First-principles data

DFT-r2SCAN gives Ag3ClF4 (space group Cc) a site-resolved magnetic moment (Cl) of -0.09 μ_B. DFT-HSE06 predicts that Ni6AgCu (space group C2/m, No. 12) (remark: doubtful) has a volume per atom of 12.6 A^3/atom. DFT-r2SCAN gives Ti2Ir2Cu2GaAl (space group P-4m2, No. 115) a plasma energy ħω_p of 3.82 eV, a Fermi-surface rms average of vF of 3.07 ×10⁵ m/s, a product of resistivity and mean free path of 10.9 ×10⁻¹⁶ Ω m², a minimum plasma energy ħω_p of 3.80 eV, a max. plasma freq. of 3.87 eV and a ρλ along the most favorable axis of 10.7 ×10⁻¹⁶ Ω m². r2SCAN+U+rVV10 predicts that BaMnBr5 (space group C2/c, No. 15) has a formation energy relative to the convex hull of 77 meV atom⁻¹ and a mass per unit volume of 4.77 g/cm3. DFT-r2SCAN predicts that Ba2Cu (space group I4/mmm, No. 139) (at the lattice parameters of Ba2Ag) has a calculated bandgap energy of 0.00 eV. DFT-r2SCAN predicts that ZnMnN (space group R3m) has a ΔHf of -0.26 eV/atom. GW (G₀W₀@PBE) predicts that Mg2SiTe4 (space group I-42m) has a calculated bandgap energy of 2.71 eV. r2SCANh, of the electrons alone, at long wavelengths predicts that BaNb2O6 (space group Pbam) has a birefringence Δn of 0.246 and an optical index n of 2.146. DFT-PBEsol predicts that RuFeP2 (space group P21/m, No. 11) ((001) plane strained biaxially by +1%) has a volume per atom of 12.2 A^3/atom. DFT-PBEsol predicts that Mg2Zn2S3Te (space group P3m1, No. 156) has a Hill-averaged shear modulus GH of 19.92 GPa, an isotropic Young's modulus in the Voigt–Reuss–Hill (VRH) scheme of 53.53 GPa, an elastic stiffness coefficient c11 of 83.96 GPa, an elastic stiffness coefficient c12 of 44.14 GPa, an elastic stiffness coefficient c13 of 38.24 GPa and an elastic stiffness coefficient c33 of 106.1 GPa. r2SCAN+SOC predicts that TaRu3 (space group P63/mmc, No. 194) has a near-Fermi-level density of states (DOS, window half-width ≈ 0.4 eV) of 1.077 states/eV per atom. rev-vdW-DF2 predicts that TaWSe2Te2 (space group P3m1, No. 156) has a lowest zone-centre optic mode frequency (negative when imaginary) of 18.08 cm⁻¹. r2SCAN with HSE06 band edges predicts that Pd on H-terminated diamond(110) (remark: this method failed its lab check) has an Ec − EF at the interface of 4.84 eV and an EF − Ev at the interface of 0.46 eV. DFT-HSE06 gives K3RbZnAs2 (space group R3m, No. 160) a calculated bandgap energy of 1.34 eV. r2SCAN+SOC predicts that hole transport in Li3(TeO3)(OH) (space group P21/m, No. 11) has a Seebeck coefficient at 900 K and a carrier concentration of 1e+18 cm⁻³ of 785 uV/K, a Seebeck coefficient at 900 K and a carrier concentration of 1e+19 cm⁻³ of 587 uV/K, a Seebeck coefficient at 900 K and a carrier concentration of 1e+20 cm⁻³ of 389 uV/K and a Seebeck coefficient at 900 K and a carrier concentration of 1e+21 cm⁻³ of 195 uV/K. DFT-r2SCAN predicts that L12 Ni3Sn (space group Pm-3m, No. 221) has a free-carrier plasma energy without interband screening of 1.82 eV, a lowest-energy plasmon of 16.66 eV, a localized surface plasmon resonance quality factor −ε1/ε2 at 633 nm of 0.78, a solar absorptance at zero transmittance of 33 %, a daylight transmittance of a 10 nm film of 29 % and a mean interband ε″ (800–2500 nm) of 71. DFT-r2SCAN predicts that Ca13Y6F43 (space group R3, No. 146) has a hole effective mass in the ab plane of 24 m0. DFT-r2SCAN predicts that Mg4AgAu2 (space group R-3m, No. 166) has a volume-normalized absorption cross section of a small nanosphere in water (400–700 nm) of 17 μm²/μm³ and a volume-normalized absorption cross section of a small nanosphere in water (700–1350 nm) of 2.3 μm²/μm³. HSE06+SOC gives CuSiAsS (space group R3m, No. 160) an intrinsic Seebeck coefficient at 600 K with DOS scattering of -449 uV/K and an intrinsic Seebeck coefficient at 900 K with DOS scattering of -313 uV/K. MACE-MPA-0 (machine-learned potential) predicts that V7Ag (space group I4/mmm) has an elastic stiffness coefficient c44 of 39.23 GPa, a Poisson's ratio from the Hill-averaged bulk and shear moduli of 0.367, a longitudinal sound velocity vl (polycrystalline) of 5.339 km s⁻¹, a S-wave velocity of the polycrystalline material of 2.447 km s⁻¹ and a Debye temperature from elastic constants of 341.2 K. DFT-HSE06 gives PtMn8 (space group I4/mmm) a calculated bandgap energy of 0.00 eV. DFT-HSE06 predicts that AgLiCdSiSe4 (space group I-4) has an average electron effective mass of 0.20 m0. DFT-r2SCAN predicts that IrSbS (space group Pbca, No. 61) has an average electron effective mass of 0.70 m0. DFT-PBEsol predicts that IrPtAl2 (space group P4/mmm) has a lowest zone-centre optic mode frequency (negative when imaginary) of 66.26 cm⁻¹. DFT-r2SCAN predicts that CaRu2O6 (space group P-31m, No. 162) has an abs(CQ) for Ru of 47.6 MHz, a highest nuclear quadrupole resonance frequency of ruthenium of 14.3 MHz, a main component Vzz of the EFG tensor at O of -4.25 ×10²¹ V/m², a (Vxx − Vyy)/Vzz at the O site of 0.80, an abs(CQ) for O of 2.63 MHz and a highest nuclear quadrupole resonance frequency of oxygen of 0.718 MHz. DFT-HSE06 predicts that the SrCaMn2O6 (010) surface (space group Pmc21, No. 26) (outermost layer 2 O, subsurface O, from the bulk band edges) has a VBM depth below vacuum of 6.95 eV. HSE06+SOC predicts that hole transport in AlTaO4 (space group C2/m, No. 12) has a Seebeck coefficient at room temperature and a carrier concentration of 1e+18 cm⁻³ of 702 uV/K, a Seebeck coefficient at room temperature and a carrier concentration of 1e+19 cm⁻³ of 504 uV/K, a Seebeck coefficient at room temperature and a carrier concentration of 1e+20 cm⁻³ of 309 uV/K and a Seebeck coefficient at room temperature and a carrier concentration of 1e+21 cm⁻³ of 134 uV/K. DFT-r2SCAN gives TiNi4Ir (space group C2/m, No. 12) a main component Vzz of the EFG tensor at Ti of -1.56 ×10²¹ V/m², a (Vxx − Vyy)/Vzz at the Ti site of 0.44, an abs(CQ) for Ti of 9.30 MHz and a highest nuclear quadrupole resonance frequency of titanium of 1.95 MHz. r2SCAN+U predicts that Cs2CrCl5·4H2O (space group C2/c, No. 15) has a bulk modulus B of 14 GPa. r2SCAN+rVV10 predicts that the Au(111)–LaInO3(100) (orthorhombic perovskite structure) interface (remark: this method failed a lab check: a work of adhesion's change between two substrates) has a W_sep of 0.96 J/m², an adhesion energy Wad (capped at twice the metal's surface energy) of 0.96 J/m² and a Young contact angle θY of 102 °. HSE03 predicts that the (110) surface of Mn2CoSb (space group F-43m) (6.3 Å film) has a magnetic moment of 2.47 μB/atom. DFT-r2SCAN gives Mg5Hf (space group P4/mmm) a CIELAB lightness L* of 92, a CIE a* of -1, a CIELAB b* (+ yellow, − blue) of 0.00 and a CIELAB chroma of 1.